Calculated properties

- monoclinic BiNpF in C2/m: r²SCAN states at Fermi level with spin-orbit coupling 0.06 per eV per atom
- Ag3ReCl7 in Cm: HSE calculated band gap 2.64 eV
- orthorhombic gadolinium oxynitrate in Aem2: r2SCAN+rVV10 electron mass within layers 3.2 m_e, electron density of states mass 3.5 m_e, effective density of conduction states at 300 K 1.7e+20 per cm³, distance to the next conduction band of its spin 0.20 eV, hole mass 3.2 m_e, hole mass within layers 2.3 m_e
- Cu2Sc2O5 in Pna21: r2SCAN+U shear modulus 69 GPa, Young's modulus 182 GPa
- Cs3MnI5 in I4/mcm, neutral Cs interstitial, 36-atom cell: r²SCAN largest shift of a host atom 1.735 Å
- tetragonal W5P4 in I4/m: r²SCAN plasma frequency 3.86 eV, rms Fermi velocity 5.34 ×10⁵ m/s, resistivity times mean free path 18.0 ×10⁻¹⁶ Ω m², lowest plasma frequency 2.67 eV, highest plasma frequency 5.52 eV, resistivity times mean free path along best axis 8.68 ×10⁻¹⁶ Ω m²
- orthorhombic nickel monophosphide in Pbca: HSE06 with spin–orbit coupling undoped Seebeck coefficient with scattering by density of states (300 K) -12 μV/K, undoped Seebeck coefficient with scattering by density of states (600 K) -18 μV/K, undoped Seebeck coefficient with scattering by density of states (900 K) -18 μV/K
- Sc2MoAl2Ga in C2/m, +5.4% shear strain between [010] and [100]: PBEsol+DMFT largest lasting moment of a d shell in the paramagnet 0.156 μB, largest instantaneous moment of a d shell 1.787 μB, mass enhancement of the quasiparticles 1.053
- orthorhombic PtSnS in Pca2_1, (1 2 0)-oriented surface, terminated by Pt over Sn2S2, from the bulk band edges: HSE surface ionization energy 5.43 eV
- monoclinic LiTiSi2O6 in C2/c: HSEsol net magnetic moment 0.10 μB per atom
- tetragonal ordered Cd0.5Zn0.5S in P-4m2, sulfur self-interstitial (S_{i}): r2SCAN with HSE06 band edges emission width at 300 K (electron capture at charge +1) 0.37 eV
- orthorhombic Y3Nb3Ru10B4 in Amm2: r²SCAN mean Bader charge (Y) 1.62 e, mean Bader charge (Nb) 1.24 e, mean Bader charge (Ru) -0.72 e, mean Bader charge (B) -0.36 e